First-principles data

SnP₄O₁₂ in Pbcn was studied in DFT-HSE06, where its theoretical smallest direct band-gap energy Eg,dir equals 5.69 eV, its theoretical band-gap energy (incl. SOC) equals 5.69 eV and its theoretical smallest direct gap including spin–orbit coupling (SOC) equals 5.69 eV. Within r²SCAN+rVV10, actinium oxyiodide in Imm2 is found to have a theoretical smallest direct band-gap energy Eg,dir of 3.87 eV. Within DFT-HSE06, C24H36F3NO2 in P1 is found to have a theoretical smallest direct band-gap energy Eg,dir of 5.38 eV and a theoretical band-gap energy (incl. SOC) of 5.34 eV. C9H7Mo2N7O6 in P-1 was studied in DFT-HSE06, where its theoretical smallest direct band-gap energy Eg,dir equals 3.00 eV and its theoretical band-gap energy (incl. SOC) equals 3.00 eV. Within r²SCAN+U, CrTiSbO6 in P42nm is found to have a theoretical smallest direct band-gap energy Eg,dir of 2.13 eV. Within HSE06+D3, CaIn2Te2Se2 in R-3m is found to have a theoretical smallest direct band-gap energy Eg,dir of 1.75 eV, a theoretical band-gap energy (incl. SOC) of 1.56 eV, a D_calc of 5.13 g/cm^3 and an E_hull (compound itself excluded from the hull) of 25 meV per atom. Within DFT-HSE06, Ba₂PdBr₆ in P2₁/c is found to have a theoretical smallest direct band-gap energy Eg,dir of 2.33 eV and a theoretical band-gap energy (incl. SOC) of 2.30 eV. Within DFT-HSE06, Sr3CaCl4F4 in P4mm is found to have a theoretical smallest direct band-gap energy Eg,dir of 7.17 eV, a theoretical band-gap energy (incl. SOC) of 7.12 eV, a D_calc of 3.72 g/cm^3 and an E_hull (compound itself excluded from the hull) of 12 meV per atom.